Computed values

According to r2SCAN meta-GGA, the 193Ir Mössbauer parameters of tetragonal Ir6NbHf (space group P4/mmm, no. 123) has a ⟨δ⟩ relative to Ir metal of 0.57 mm/s.
At the r2SCAN meta-GGA level, the 193Ir Mössbauer spectrum of Ca2HfIr4Ge3 (space group P-4m2) shows a ⟨δ⟩ relative to Ir metal of 0.47 mm/s.
According to r2SCAN meta-GGA, the 193Ir Mössbauer parameters of orthorhombic Ir3CaSi2 (space group Imma, no. 74) has a ⟨δ⟩ relative to Ir metal of -0.32 mm/s.
According to r2SCAN meta-GGA, the 193Ir Mössbauer spectrum of Mg2RuIr5B2 (space group P4/mbm) has a ⟨δ⟩ relative to Ir metal of -0.09 mm/s.
At the r2SCAN meta-GGA level, the 193Ir Mössbauer parameters of monoclinic Ga7Ir4La3 (space group C2/m, no. 12) shows a ⟨δ⟩ relative to Ir metal of 0.79 mm/s.
At the r2SCAN meta-GGA level, the 193Ir Mössbauer parameters of monoclinic SnIr4Mg5 (space group C2/m, no. 12) shows a ⟨δ⟩ relative to Ir metal of -0.41 mm/s.